Calculations on BaCeS3 in Pnma with r2SCAN+rVV10 shifted to the HSE06 gap yield a zero-frequency electronic refractive index of 2.56, an optical permittivity ε_opt of 6.55, a refractive index at 589 nm of 3.10, a long-wavelength birefringence of 0.019, a Δn at 589 nm of 0.055 and a direct absorption edge (α = 1 μm⁻¹) of 2.25 eV.
Calculations on SrHfGeO5 in C2/c (at 300 K) with r2SCAN yield an intragrain lattice thermal conductivity along a for a grain size of 100 nm of 2.2 W m⁻¹ K⁻¹, a grain-interior phonon thermal conductivity parallel to b at 100 nm grain size of 1.8 W m⁻¹ K⁻¹ and a κL along c in a single 100 nm grain of 2.1 W m⁻¹ K⁻¹.
With r2SCANh, we obtain for Ag16Ga7B8AsS32 in I-4 a formation enthalpy of -0.5 eV per atom.
Calculations on Ba4SrZn5 in P4/mmm with r2SCAN yield a plasma frequency of 4.16 eV, a r.m.s. Fermi speed of 5.60 ×10⁵ m/s, a figure of merit ρ0λ of 16.9 ×10⁻¹⁶ Ω m², a lowest free-carrier plasma energy of 3.66 eV, a maximum plasma frequency of 4.39 eV and a ρλ product along the best axis of 14.6 ×10⁻¹⁶ Ω m².
Calculations on CeCr(AsO4)2 in P-3 with r2SCAN+U yield a number of electrons in occupied 4s states per As atom of 0.5, an arsenic 4s band centre (filled states only, valence band top at zero) of -9.75 eV, a number of electrons in occupied 4p states per As atom of 1.2, an arsenic 4p band centre (filled states only, valence band top at zero) of -6.08 eV, a number of electrons in occupied 2p states per O atom of 4.9 and an oxygen 2p band centre (filled states only, valence band top at zero) of -3.82 eV.
With r2SCAN, we obtain for Nb5Ru6Cu in Immm a density of states at the Fermi energy of 0.63 per eV per atom.
With HSE06, we obtain for SrPuO2(TeO3)2 in C2/m a theoretical direct band gap of 2.99 eV.
With r2SCAN+U+rVV10, we obtain for CsYMnBr6 in P312 a net magnetic moment μ of 0.6 μB/atom.
With r2SCAN, we obtain for La2InGa3Al4 in Amm2 (remark: without LO-TO splitting) a maximum zone-center phonon frequency (no LO-TO splitting) of 287 cm⁻¹.
With DD-RSH-CAM, we obtain for Se vacancy in Mg3HgSe4 in P-43m (remark: further charges may be stable) an ε(2+/0) − Ev of 1.90 eV and an Ec − ε(2+/0) of 1.14 eV.
Calculations on electrons in Ba(IO3)2 (barium iodate) in C2/c with r2SCAN with spin–orbit coupling yield a peak τ-scaled power factor σS²/τ at 300 K of 14 ×10¹⁰ W/(m K² s), a peak τ-scaled power factor σS²/τ at 600 K of 27 ×10¹⁰ W/(m K² s) and a peak τ-scaled power factor σS²/τ at 900 K of 35 ×10¹⁰ W/(m K² s).
With r2SCAN+rVV10, we obtain for CdSnAs2(100)/cubic CdSe(100), coincidence cell 3 an interface separation work (W_sep) of 1.55 J/m², a d_min across the interface of 2.59 angstrom and an interface dipole barrier of -1.47 eV.
Calculations on WCo2RuP4 in P-6m2 with r2SCAN yield an unscreened Drude plasma frequency ħω_p of 3.61 eV, a lowest principal unscreened plasma frequency of 2.07 eV, a position of the lowest plasmon resonance of 22.01 eV, a plasmonic quality factor −ε1/ε2 at 633 nm of 0.13, a solar absorptance at zero transmittance of 45 % and a visible light transmittance of a 10 nm film of 28 %.
Calculations on ordered Ga0.5Al0.5As0.5Sb0.5 in Pmm2 (-1% biaxial strain in the (001) plane) with PBEsol yield a lowest zone-centre optic mode frequency (negative when imaginary) of 61.58 cm⁻¹, an orientation-averaged phonon thermal conductivity at 300 K of 29.81 W m⁻¹ K⁻¹ and a Tr(κL)/3 at 300 K with zero isotopic mass variance of 30.28 W m⁻¹ K⁻¹.
With HSE06 with spin–orbit coupling, we obtain for electrons in LaPdP in P63/mmc a thermopower at 600 K for a doping level of 1e+18 cm⁻³ of -9 uV/K, a thermopower at 600 K for a doping level of 1e+19 cm⁻³ of -9 uV/K, a thermopower at 600 K for a doping level of 1e+20 cm⁻³ of -12 uV/K and a thermopower at 600 K for a doping level of 1e+21 cm⁻³ of -28 uV/K.
Calculations on Mn2PdO6 in C2/m with r2SCAN+U+rVV10 yield a C44 of 73.3 GPa, a C55 of 86.7 GPa, a C66 of 76.7 GPa, a C15 of 71.5 GPa, a C25 of 25.9 GPa and a C35 of 80.0 GPa.
Calculations on Pt2Te3(0001)/MoSi2(110) with r2SCAN+rVV10 yield an interface separation energy of 1.12 J/m², a minimum atom–atom distance between film and substrate of 2.67 angstrom and a work function difference (Pt2Te3 minus MoSi2) of 0.45 eV.
Calculations on the (010) face of MgZn2O3 in Imm2 (terminated by ZnO over MgO, from the bulk band edges) with r2SCAN yield a surface electron affinity (EA) of 4.4 eV.
Calculations on N on O's site in beta-Ga2O3 in C2/m with HSE06 (remark: shallow levels aren't counted) yield a most positive stable charge state of 4 e and a lowest charge at which the defect is stable of -1 e.
With r2SCAN, we obtain for SrGeRuO5 in C2/c a hull distance of 18 meV/atom, a crystal binding energy relative to isolated atoms of 5.28 eV per atom and a density of 5.52 g cm⁻³.
With r2SCAN, we obtain for Cr2NiRu in I4/mmm (remark: With all its spins parallel, the crystal lies 158 meV per spin above this order in r2SCAN, which is far less than in the model. So its spins don't follow the model, and none of these values can be relied on) an average spin moment ms per Cr site including the moments it induces of 2.05 μ_B.
With r2SCAN, we obtain for ordered Ni3Sb0.5As0.5 in P4/mmm an average net Bader charge per Ni atom of -0.02 e, an average net Bader charge per Sb atom of 0.31 e and an average net Bader charge per As atom of -0.20 e.
Calculations on TiPdPtGa in F-43m with r2SCAN yield an imaginary part of the interband dielectric function at 0.5 eV of 39, an imaginary part of the interband dielectric function at 0.75 eV of 54, an imaginary part of the interband dielectric function at 1 eV of 33, an imaginary part of the interband dielectric function at 1.25 eV of 21, an imaginary part of the interband dielectric function at 1.5 eV of 20 and an imaginary part of the interband dielectric function at 2 eV of 18.
With r2SCAN+U, we obtain for NiCr3O6 in R3 a hull distance of 28 meV/atom and a density of 5.36 g cm⁻³.